DFT results

CrMn₂Si₆ (chromium manganese silicide) (C222, #21)
functional: r2SCAN
Cr 3d orbital occupancy per atom: 5.6
mean energy of the filled chromium 3d states measured from the valence band edge: -2.59 eV
Mn 3d orbital occupancy per atom: 6.1
mean energy of the filled manganese 3d states measured from the valence band edge: -2.66 eV
Si 3p orbital occupancy per atom: 2.8
mean energy of the filled silicon 3p states measured from the valence band edge: -5.91 eV

V₃Co₃GaGe₂ (vanadium cobalt gallium germanide) (P-62m, #189)
functional: r2SCAN
heat of formation: -0.22 eV/atom

CaPt₃O₆ (calcium platinum oxide) (C2/m, #12)
functional: r2SCAN, at 300 K with vibrations
phonon-corrected volume V at room temperature from the r2SCAN meta-GGA: 14.56 Å^3/atom

Sn3Te4 (R-3m)
functional: r2SCAN+rVV10
compression modulus: 33 GPa

Zr2AlSe (Cmcm)
functional: r2SCAN
elastic stiffness constant C11: 151 GPa
elastic stiffness constant C12: 59.5 GPa
elastic stiffness constant C13: 106 GPa
elastic stiffness constant C22: 174 GPa
elastic stiffness constant C23: 56.0 GPa
elastic stiffness constant C33: 186 GPa

CrCo2Zn (Fm-3m)
functional: PBEsol
C12: 220.6 GPa
C44: 133.8 GPa
maximum local spin moment: 0.928 μ_B
Poisson's ratio (Hill): 0.381

cubic La2O3 (Ia-3)
functional: r2SCAN
energy required to separate the solid into free neutral atoms: 6.96 eV/atom
measured: La2O3 (P-3m1): cohesive energy = 6.98 eV per atom (atomization enthalpy at 298 K, from measured heats, thermochemical cycle)

Cu₂AuGaS₄ (copper gold gallium sulfide) (I-42m, #121)
functional: MACE-MPA-0 (machine-learned potential)
C44: 27.71 GPa
ω_max(Γ) of the simulation cell: 294.2 1/cm
Poisson's ratio (Hill): 0.377
isotropic aggregate VP: 4.276 km/s
polycrystalline shear wave velocity: 1.898 km/s
Debye temperature from elastic constants: 235.9 K

wurtzite AlN (P63mc), C on N's site next to Ge on Al's site
functional: PBE0
binding energy (C_N (q = 0) + Ge_Al (q = +1) → (C_N-Ge_Al) (q = +1), isolated defects minus complex): 0.65 eV
binding energy (C_N (q = -1) + Ge_Al (q = +1) → (C_N-Ge_Al) (q = 0), isolated defects minus complex): 1.44 eV
binding energy (C_N (q = -1) + Ge_Al (q = -1) → (C_N-Ge_Al) (q = -2), isolated defects minus complex): 0.16 eV

CaYGa3O7 (Cmm2)
functional: r2SCAN
heat of formation: -2.65 eV/atom

HfTiN (hafnium titanium nitride) (Cmmm, #65)
functional: phonons alone in r2SCAN, at 300 K
r2SCAN electron mean free path at room temperature: 5.1 nm

GaN (gallium nitride), Zn_Ga-Hᵢ
functional: HSE06
binding energy (Zn_Ga (q = -1) + Hᵢ (q = +1) → (Zn_Ga-Hᵢ) (q = 0), isolated defects minus complex): 1.30 eV